Crystal, Space group, Case, Method, Remark, Result
tetragonal FrPbI2Br, "P4/mmm, No. 123", -, r²SCAN+rVV10, -, number of electrons in occupied 6s states per Pb atom 1.9; DOS-weighted average of E − E_VBM over occupied Pb 6s states -7.44 eV; number of electrons in occupied 6p states per Pb atom 1.6; number of electrons in occupied 5p states per I atom 5.4; DOS-weighted average of E − E_VBM over occupied I 5p states -2.05 eV; number of electrons in occupied 4p states per Br atom 5.5
monoclinic V2MoO8, "C2/m, No. 12", negative charge carriers (e⁻), r²SCAN + SOC, "The undoped crystal's own electrons and holes change the coefficient by 10 μV/K or more up to 10¹⁹ per cm³ at 300 K, up to 10¹⁹ at 600 K and up to 10²⁰ at 900 K, and the second set's often at heavier doping and lower temperature too. Those values hang on the gap, and on giving electrons and holes the same relaxation time. r2SCAN usually makes a gap too narrow", "S (600 K, doping 1e+18 cm⁻³) -106 uV/K; S (600 K, doping 1e+19 cm⁻³) -109 uV/K; S (600 K, doping 1e+20 cm⁻³) -82 uV/K"